AgIn2Ga [Amm2] by r²SCAN (remark: metallic, and in good metals electrons carry most of the heat) → bulk over shear modulus 4.07, longitudinal sound speed 3.00 km/s, transverse sound speed 1.29 km/s, mean sound speed 1.46 km/s, Debye temperature 155 K, minimum lattice thermal conductivity 0.40 W/(m K)